{"formula": "La3TiO4Cl5", "sg": "Pnma", "xc": "r2SCAN+D3(BJ)", "theoretical energy gap [eV]": 4.0}
{"formula": "thallium strontium uranium bromide (Tl2SrUBr8)", "sg": "P-1", "xc": "r2SCAN+U", "E_f [eV per atom]": -1.6}